First-principles data

Calculations on aragonite-type praseodymium borate with DFT (r2SCAN) yield a crystal density of 5.53 g cm⁻³ and a signed distance to the hull of all other phases (positive above) of -97 meV atom⁻¹.